Calculated properties

hcp Pd (space group P63/mmc) | DFT (PBEsol) | conventional cell volume: 29.37 Å³ | number of atoms in the cell: 2
ScGaO3 (space group C2/m) | r2SCAN meta-GGA | volume of the conventional unit cell (Z = 4): 235.6 Å³